Computed values

Within r²SCAN+rVV10, amorphous Sb27S73 (remark: a learned potential made the glass) is found to have a mass per unit volume of 3.46 g cm⁻³.
MgPtPdSn (F-43m) was studied in HSE06, where its lowest zone-centre optic mode frequency (negative when imaginary) equals 82.96 1/cm.
Within PBEsol, Mg2Sc2Cu (I4/mmm, #139) (under uniaxial strain of -0.5% in the [100] direction) is found to have a volume per atom of 20.2 Å³ per atom.
Within r²SCAN, AgAu6Al2 (C2/m, #12) is found to have an Ag 4d partial density of states at the Fermi level per eV per Ag atom of 0.057, an Au 5d partial density of states at the Fermi level per eV per Au atom of 0.074 and an Al 3p partial density of states at the Fermi level per eV per Al atom of 0.36.
Within r²SCAN+rVV10 shifted to the HSE06 gap, CsKGeTeS2 (C2/m) is found to have a calculated absorption onset relative to the band gap of 0.39 eV, an absorption threshold for vertical transitions at α = 10 μm⁻¹ of 3.68 eV, an absorption coefficient at 589 nm from direct transitions of 0.00 per μm and a maximum theoretical PV efficiency for a 0.5-micrometer-thick absorber (direct absorption only) of 6.3 %.
Within r²SCAN with HSE06 band edges, a S monovacancy (VS) in Ag2BeSnS4 (I-4, #82) (at the chemical potential limit most favorable to the defect) is found to have a ΔH_f (E_F = E_VBM + E_g/2) of 1.36 eV.
Within r²SCAN, NiInC (I4/mmm, #139) is found to have an E_f of 0.27 eV atom⁻¹.
A K monovacancy (VK) in trigonal potassium hexafluorogermanate (at the chemical potential limit most favorable to the defect) was studied in r²SCAN with HSE06 band edges (remark: further charges may be stable), where its ΔE_f(q = 0) with the Fermi energy at the VBM equals 0.86 eV and its ΔE_f(q = -1) with the Fermi energy at the VBM equals 3.40 eV.
Within MACE-MPA-0 (machine-learned potential), ordered Sr0.5Ca0.5S (R-3m, #166) is found to have an arithmetic mean of the Voigt and Reuss shear moduli of 35.66 GPa, a Young's modulus (Voigt–Reuss–Hill average) of 87.71 GPa, an elastic modulus C11 of 98.42 GPa, an elastic modulus C12 of 28.72 GPa, an elastic modulus C13 of 34.37 GPa and an elastic modulus C33 of 94.99 GPa.
Ga2Te5 (Cc) was studied in r²SCAN, where its refractive index n_b (E ∥ b) equals 3.160, its index of refraction for c-polarized light equals 3.374 and its refractive index for polarisation parallel to the a-axis equals 4.210.
Rb2Cu2SSe (Amm2) was studied in PBEsol, where its ε_s equals 8.1.
KTl3(CO3)4 (R32, #155) was studied in r²SCAN, where its bare plasma frequency ω_pl equals 1.77 eV, its v_F,rms equals 2.76 ×10⁵ m/s, its resistivity–mean free path product (ρλ) equals 44.9 ×10⁻¹⁶ Ω m², its minimum plasma frequency equals 1.59 eV, its maximum plasma energy ħω_p equals 2.09 eV and its product of resistivity and electron mean free path along the most favourable axis equals 31.6 ×10⁻¹⁶ Ω m².